crystal & symmetry & theory & transport spin polarisation [%] \\
\hline
NbCe4O10 & R-3m & r²SCAN+U & 100 \\
Cr4Li3K8O16 & P1 & r²SCAN+U & 100 \\
RbFeNbTe3 & P21/m & r²SCAN+rVV10 & 90 \\
CuMg14FeO16 & P4/mmm & r²SCAN+U & 46 \\
NbTe2 (niobium ditelluride) & R-3m & r²SCAN+rVV10 & 5 \\
Fr2AuO2 & I4/mmm & r²SCAN+rVV10 & -100 \\
AmPdSr2O6 & P21/c & DFT-r2SCAN & 100 \\